First-principles data

| Compound | Space group | Functional | Remark | E$_{f}$ [eV per atom] |
|---|---|---|---|---|
| tetragonal CaPd$_{4}$Pt$_{2}$ | I4/mmm | r2SCAN meta-GGA | - | -0.39 |
| monoclinic LaCoGa | C2/m | r2SCAN meta-GGA | - | -0.40 |
| trigonal TiHf$_{2}$O$_{6}$ | P$\bar{3}$1m | DFT-LDA | - | -3.60 |
| monoclinic TbBr$_{2}$Cl | C2/m | r2SCAN+rVV10 | - | -2.31 |
| GdAgTi2O6 | Cmc21 | r2SCAN meta-GGA | - | -2.96 |
| cubic barium nickel tungstate (Ba$_{2}$NiWO$_{6}$) | Fm$\bar{3}$m | RPBE | - | -2.12 |
| trigonal Ta$_{2}$Ru | P$\bar{3}$m1 | HSE06 hybrid DFT | - | -0.44 |
| Ni7P4 | P-6m2 | r2SCAN meta-GGA | - | -0.42 |
| triclinic AgBiP$_{2}$S$_{6}$ | P$\bar{1}$ | r2SCAN+rVV10 | - | -0.35 |
| orthorhombic SrMg$_{2}$Se$_{4}$ | Immm | r2SCAN+rVV10 | - | -1.43 |
| hexagonal PtIn | P6$_{3}$/mmc | r2SCAN meta-GGA | - | -0.63 |
| tetragonal RhNiCuAl$_{3}$ | P4mm | DFT-LDA | - | -0.68 |
| orthorhombic Ag$_{2}$Au$_{5}$Ga | Pbam | r2SCAN meta-GGA | - | -0.08 |
| tetragonal Hf$_{5}$FeSb$_{2}$ | I4/mcm | r2SCAN meta-GGA | - | -0.44 |
| rhombohedral Ag$_{2}$PbMo$_{2}$O$_{8}$ | R$\bar{3}$m | DFT (PBEsol) | - | -1.44 |
| cubic Ti$_{2}$MoCr | Fm$\bar{3}$m | LAK | not the ground state; doubtful: it includes the strain energy of another functional's geometry | 0.00 |